Simulation summary

Calculations on monoclinic TaNbI₆Br₂ (C2) (-0.75% uniaxial strain along [010]) with rVV10 (remark: doubtful: the gap is so narrow that the bands may be inverted) yield an electron band mass of 1.18 m₀.